monoclinic BaSnS2 [P21/c], holes; r²SCAN + spin-orbit coupling; peak τ-scaled power factor σS²/τ at room temperature under the constraint abs(S) ≥ 100 μV K⁻¹ 6.5 ×10¹⁰ W/(m K² s)
monoclinic Nd2Ni5B4 [C2/m]; r2SCAN; interband contribution to ε2 at 3 eV 13; interband contribution to ε2 at 5 eV 7.2
HfS [I41md]; r2SCAN; incompressibility 161 GPa
Ca3Sc2O6 [I4/mmm]; rigid-ion Morse (force field); wavenumber of the lowest-lying optical phonon at the Brillouin zone centre (negative if imaginary) -126.6 cm-1
triclinic Cu4O(AsO4)2; r2SCAN; enthalpy of formation -1.0 eV/atom
HfO2 [Pca21], Mg on Hf's site next to Ta on Hf's site; HSE06; binding energy (Fermi energy at mid-gap, > 0 is attractive) 0.50 eV
thallium(0001) on top of N-terminated ditantalum nitride (0001); r²SCAN+rVV10; work of separation 0.85 J m⁻²; metal–substrate work of adhesion Wa (not exceeding 2σ_metal) 0.85 J m⁻²; θc 36 deg; metal–substrate distance 2.31 Å
trigonal Sr3P6O6N8 [P-3]; r²SCAN with HSE06 band edges; EC − EF at the n-type dopability limit 2.30 eV